First-principles data

r2SCAN meta-GGA predicts that Lu2YB6 [P6/mmm] has a volume of the unit cell (Z = 1) of 103.0 Å³.

r2SCAN+U gives Rb₂TlNpCl₆ [No. 14] a volume of the unit cell of 697.2 Å³ and a number of formula units Z of 2.

PW91 predicts that NaAuBr₃ [No. 12] has a volume of the unit cell (20 atoms) of 639.8 Å³.

GGA-PBE predicts that NbRu₃O₈ [No. 65] has a volume of the unit cell (24 atoms) of 262.6 Å³ and a volume per atom of 10.94 Å³.